* PtCuSn2 (P-3m1): PBEsol unit cell volume 76.61 Å³, number of formula units Z 1
* Ni2Au (P-3m1): EAM (force field) volume of the unit cell 39.91 Å³, number of formula units Z 1
* Zn(OH)2·3H2O (P1): r2SCAN cell volume V (Z = 1) 106.7 Å³
* Tl3PO4 (Imm2): r2SCAN volume of the unit cell 293.9 Å³, number of formula units Z 2, volume per atom 18.37 Å³
* orthorhombic NbTi3O8 (Cmmm): LDA unit cell volume (Z = 2) 219.0 Å³
* monoclinic HgSe2C2N2 (P21/c): r2SCAN+D4 unit cell volume (Z = 2) 300.6 Å³
* trigonal Tc2Ba3NaO9 (P-3m1): r2SCAN cell volume V (15 atoms) 206.2 Å³
* HfZrSe4 (P21/m): MACE-MPA-0 (machine-learned potential) unit cell volume 283.7 Å³, number of formula units Z 2